First-principles data

compound	space group	case	functional	remark	result
TaTiN2	#26	-	PET-OMAD-S (machine-learned potential)	-	G_VRH 52.35 GPa; Young's modulus E in the Hill approximation 145.5 GPa; ν (Hill average) 0.390; longitudinal sound velocity vl (polycrystalline) 5.794 km/s; speed of sound (shear waves, polycrystal) 2.465 km/s; Debye temperature derived from elastic moduli 358.6 K
NbMo3Co4Si4	Pm	-	r²SCAN	-	average vacancy-set energy 1.87 eV
ordered Ta0.5Nb1.5O3 (10-11) surface	#148	-	r²SCAN	-	surface ionisation energy 4.46 eV
MoSeTe	#6	-	rVV10	-	cell volume per atom 24.3 Å³/atom
CuFeRh4Se8	#216	-	r²SCAN	-	convex hull distance ΔE_hull 0.0 meV/atom; cohesive energy Ec 4.10 eV per atom; crystallographic density Dx 6.96 g/cm^3
Ta2GaC MAX phase	P63/mmc	-	r²SCAN	-	RMS Fermi speed 0.59 ×10⁶ m/s; logarithmic average phonon frequency ω_log 19 meV; coupling-weighted RMS phonon energy 33 meV; λ⟨(ħω)²⟩ 480 meV²; λ-weighted median phonon energy 17 meV; maximum phonon energy 84 meV
Sr2CaSnS4	P2/m	-	r2SCAN+rVV10	-	46 component of the elastic stiffness tensor in Voigt notation 15.2 GPa
cubic inverse perovskite Sr3GeO	-	on the lattice of Sr3SnO	HISS+SOC	-	calculated band gap 0.45 eV
Rb3CoO3	#176	-	r2SCAN+U	-	cell volume per atom 23.0 Å³/atom
Au3Zn/Si (111) stack	-	-	r2SCAN with HSE06 band edges	this method failed its lab check	Schottky barrier Φn 0.79 eV; Schottky barrier Φp 0.33 eV
AgGaSTe	I212121	Se substituting for Te, 1 in 8	r2SCAN+D3(BJ)	-	substitution energy -0.51 eV
SmNiGa2	#65	-	r²SCAN	-	principal component of the electric field gradient at the nickel site -2.37 ×10²¹ V/m²; asymmetry parameter of the electric field gradient at Ni 0.07; size of the Ni NMR quadrupolar coupling CQ 9.30 MHz; max. NQR freq. (Ni) 4.66 MHz
Ba3F8 (0 1 0) surface	#8	outermost layer a half layer of BaF2, subsurface F	r²SCAN	-	calculated surface band gap 1.09 eV
Pn-3m Cu2O(110) on I-42d CuInSe2(110)	-	-	r2SCAN+rVV10	-	shortest interfacial contact distance 2.17 Å; dipole potential step across the interface -0.659 eV
Ba3Bi2TeO9	#165	-	r2SCAN, corrected for spin-orbit coupling	-	calculated direct gap Eg^dir 1.91 eV
GdNiIn	#189	-	r²SCAN	-	ρλ along the worst axis 25.1 ×10⁻¹⁶ Ω m²; degree of transport spin polarisation -6 %